{"compound": "LiAgSe", "space_group": "P63/mmc", "method": "PET-MAD-S 1.6 (machine-learned potential)", "unit cell volume [Å³]": 115.6, "number of atoms in the cell": 6}